compound; functional; remark; result
amorphous silicon-carbon (73 at.% Si and 27 at.% C, 2.199 g/cm3); r2SCAN+rVV10; a learned potential made the glass; "Young's modulus 119.434 GPa; avg. bond length 2.142 angstrom; energy of formation from the elements 0.333 eV per atom; pressure (p) -5.610 GPa"
amorphous B40H40C20 at 1.297 g/cm³; r2SCAN+rVV10; a learned potential made the glass; "Young's modulus 50.823 GPa; mean coordination number ⟨r⟩ 4.712; avg. bond length 1.704 angstrom; energy of formation from the elements 0.043 eV per atom; pressure (p) -1.085 GPa"